Simulation summary

1. a-Hf–Al–Ti–O (24.2 at.% Hf, 7.3 at.% Al, 3.1 at.% Ti and 65.5 at.% O): r²SCAN+rVV10 (remark: a learned potential made the glass) mean Born effective charge of aluminum 3.00 e, mean Born effective charge of hafnium 4.95 e, mean Born effective charge of oxygen -2.39 e, mean Born effective charge of titanium 4.64 e
2. ScCuAuGa (space group F-43m): DFT-r2SCAN average Bader volume of Sc 10.3 Å³, average Bader volume of Cu 15.5 Å³, average Bader volume of Au 23.2 Å³, average Bader volume of Ga 15.5 Å³
3. tetragonal ZrO2, Y-on-Zr substitution (Y_Zr): r²SCAN with HSE06 band edges (+/−) level relative to the valence band maximum 1.12 eV, (+/−) level's depth below the conduction band minimum 4.58 eV
4. GdNiSb2 (space group P4/nmm): DFT-r2SCAN colour parameter L* 74, a* (CIELAB colour) 3, yellowness (b*) 0.00, chroma (C*ab) 3